DFT results

crystal; symmetry; method; result
Fr2AgFeF6; Fm-3m; r²SCAN+U shifted to the HSE06 gap; "optical absorption edge at 10 μm⁻¹ (direct transitions only) 5.09 eV; optical absorption coefficient for vertical transitions at a wavelength of 589 nm 0.00 per μm; ideal PCE at 0.5 μm absorber thickness (direct transitions only) 0.0 %"
rock-salt RbCl; Fm-3m; r²SCAN+rVV10 shifted to the HSE06 gap; "optical absorption edge at 10 μm⁻¹ (direct transitions only) 7.14 eV; optical absorption coefficient for vertical transitions at a wavelength of 589 nm 0.00 per μm; ideal PCE at 0.5 μm absorber thickness (direct transitions only) 0.0 %"
YCo4Au3O12; #204; r²SCAN+U shifted to the HSE06 gap; "optical absorption edge at 10 μm⁻¹ (direct transitions only) 3.48 eV; optical absorption coefficient for vertical transitions at a wavelength of 589 nm 0.00 per μm; ideal PCE at 0.5 μm absorber thickness (direct transitions only) 5.3 %"
Ca6PtO8; #225; r²SCAN shifted to the HSE06 gap; "optical absorption edge at 10 μm⁻¹ (direct transitions only) 5.38 eV; optical absorption coefficient for vertical transitions at a wavelength of 589 nm 0.00 per μm; ideal PCE at 0.5 μm absorber thickness (direct transitions only) 0.0 %"
Bi2RuO6; #12; r²SCAN shifted to the HSE06 gap; "optical absorption edge at 10 μm⁻¹ (direct transitions only) 1.57 eV; ideal PCE at 0.5 μm absorber thickness (direct transitions only) 31.4 %"
K2TlRhF6; #225; r²SCAN shifted to the HSE06 gap; "optical absorption edge at 10 μm⁻¹ (direct transitions only) 4.97 eV; optical absorption coefficient for vertical transitions at a wavelength of 589 nm 0.00 per μm; ideal PCE at 0.5 μm absorber thickness (direct transitions only) 0.0 %"
rock-salt AlN; -; r²SCAN shifted to the HSE06 gap; "optical absorption edge at 10 μm⁻¹ (direct transitions only) 8.21 eV; optical absorption coefficient for vertical transitions at a wavelength of 589 nm 0.00 per μm; ideal PCE at 0.5 μm absorber thickness (direct transitions only) 0.0 %"
BaRuV2O8; #147; r²SCAN shifted to the HSE06 gap; "optical absorption edge at 10 μm⁻¹ (direct transitions only) 1.95 eV; ideal PCE at 0.5 μm absorber thickness (direct transitions only) 14.8 %"
Cs4PbCd3Cl12; Im-3m; r²SCAN+rVV10 shifted to the HSE06 gap; "optical absorption edge at 10 μm⁻¹ (direct transitions only) 4.29 eV; optical absorption coefficient for vertical transitions at a wavelength of 589 nm 0.00 per μm; ideal PCE at 0.5 μm absorber thickness (direct transitions only) 0.0 %"
cubic perovskite RbZnF3; #221; r²SCAN shifted to the HSE06 gap; "optical absorption edge at 10 μm⁻¹ (direct transitions only) 8.07 eV; optical absorption coefficient for vertical transitions at a wavelength of 589 nm 0.00 per μm; ideal PCE at 0.5 μm absorber thickness (direct transitions only) 0.0 %"
Fr2KLaI6; Fm-3m; r²SCAN+rVV10 shifted to the HSE06 gap; "optical absorption edge at 10 μm⁻¹ (direct transitions only) 4.68 eV; optical absorption coefficient for vertical transitions at a wavelength of 589 nm 0.00 per μm; ideal PCE at 0.5 μm absorber thickness (direct transitions only) 0.0 %"